| Formula | Symmetry | Functional | Density of states at the Fermi level [per eV per atom] |
|---|---|---|---|
| Y$_{8}$IrZn$_{2}$ | C2/m | r²SCAN | 0.54 |
| Ca$_{2}$NiAsN | P4/mmm | r²SCAN | 0.40 |
| LiReBr$_{6}$ | C2/m | r2SCAN+rVV10 | 0.45 |
| Sc6BiSb3As2 | C2/m | r²SCAN | 0.16 |
| Ba$_{3}$InGaSi$_{2}$ | Imm2 | r²SCAN | 0.38 |
| ZrRhSi | Pnma | r²SCAN | 0.61 |
| Sr$_{2}$Ni$_{2}$AsP | P$\bar{6}$m2 | r²SCAN | 0.69 |
| Sc$_{3}$FeAu$_{2}$ | P4/mmm | r²SCAN | 0.77 |
| Sr3Ag4Ge4 | Immm | r²SCAN | 0.39 |
| Sc$_{2}$CuGa | Fm$\bar{3}$m | r²SCAN | 0.53 |
| LaGd$_{2}$Mg$_{3}$Pd$_{2}$Au | Amm2 | r²SCAN | 0.69 |
| Ag3S2 | Fdd2 | r²SCAN | 0.47 |
| Y$_{2}$RuZn | Fm$\bar{3}$m | r²SCAN | 0.60 |
| La3Ag2Au4 | C2/m | r²SCAN | 0.76 |
| Sc4Co2Ru | R-3m | r²SCAN | 0.78 |
| SrInGe | Pnma | r²SCAN | 0.27 |
| Rh$_{3}$Cu | C2/m | r²SCAN | 0.92 |
| YScNi$_{2}$ | Fm$\bar{3}$m | r²SCAN | 0.66 |
| NiAu$_{3}$As$_{8}$ | R$\bar{3}$ | r²SCAN | 0.42 |
| La$_{4}$TcCl$_{5}$ | C2/m | r2SCAN+rVV10 | 0.32 |
| BaMg$_{5}$In$_{2}$ | Immm | r²SCAN | 0.36 |
| AgSnTe$_{2}$ | R$\bar{3}$m | r2SCAN+rVV10 | 0.22 |
| FePdAu$_{2}$ | P4/mmm | r²SCAN | 0.45 |
| La$_{3}$Fe$_{2}$Si$_{2}$N$_{3}$ | I4/mmm | r²SCAN | 0.24 |